When La2RhAgIn (P21/m) is calculated with DFT-r2SCAN, the field gradient Vzz (Rh) is -18.5 ×10²¹ V/m², the field gradient's asymmetry (Rh) is 0.51, the field gradient Vzz (Ag) is 8.60 ×10²¹ V/m², the field gradient's asymmetry (Ag) is 0.90, the field gradient Vzz (In) is -13.9 ×10²¹ V/m² and the field gradient's asymmetry (In) is 0.21.